| Compound | Symmetry | Theory | Result |
|---|---|---|---|
| trigonal Cd₃PbS₂Te₂ | P3m1, no. 156 | PBEsol | unit-cell volume (8 atoms) 248.6 Å³; volume per atom 31.08 Å³ |
| trigonal Ir₂Rh | P-3m1, no. 164 | PBEsol | unit cell volume (Z = 1) 41.59 Å³ |
| tetragonal Mo₅Nb₂Ta | I4/mmm, no. 139 | LDA | volume of the conventional unit cell 251.6 Å³; number of formula units Z 2 |
| tetragonal Ga₂S₂Te | I4₁md, no. 109 | PET-OMat-S (machine-learned potential) | unit cell volume 540.3 Å³; number of formula units Z 4; volume per atom 27.01 Å³ |
| tetragonal SSeSr₂ | P4/mmm, no. 123 | LAK | cell volume V 119.5 Å³; number of formula units Z 1 |
| monoclinic S₂Sc₃Se₂ | C2/m, no. 12 | MACE-MPA-0 (machine-learned potential) | unit cell volume 298.7 Å³; number of formula units Z 2 |
| rhombohedral Ag₃Al₄CuO₈ | R-3m, no. 166 | r²SCAN+D4 | volume of the conventional unit cell (hexagonal axes) 510.2 Å³; number of atoms in the cell 48 |
| triclinic Li₃AsO₄·8H₂O | P1, no. 1 | r²SCAN+rVV10 | unit-cell volume 271.4 Å³; number of atoms in the cell 32; volume per atom 8.480 Å³ |
| hexagonal Co₅Cu | P-62m, no. 189 | PBEsol | cell volume 62.99 Å³; number of formula units Z 1 |
| trigonal S₂SeZn₃ | P31m, no. 157 | PBEsol | volume of the conventional unit cell 242.7 Å³; number of formula units Z 2; volume per atom 20.23 Å³ |
| orthorhombic AlInSc₂ | Pmmm, no. 47 | MS-B86bl | volume of the unit cell (4 atoms) 84.75 Å³; volume per atom 21.19 Å³ |
| rhombohedral PbSn | R-3m, no. 166 | PBEsol | volume of the unit cell (hexagonal axes) 915.1 Å³; number of formula units Z 12 |
| rhombohedral BeHgMg₂S₄ | R3m, no. 160 | PBEsol | volume of the conventional unit cell (hexagonal axes) 503.8 Å³; number of formula units Z 3 |
| tetragonal Ag₇Bi₈Br₄₈Cs₁₆Rh | I4/m, no. 87 | HSEsol | unit cell volume 5574 Å³; number of atoms in the cell 160 |
| cubic FeIrRuSi | F-43m, no. 216 | r2SCAN | conventional cell volume 206.6 Å³; number of formula units Z 4 |
| rhombohedral GaHg₈Lu | R-3m, no. 166 | r2SCAN | conventional cell volume (hexagonal axes, 30 atoms) 706.2 Å³ |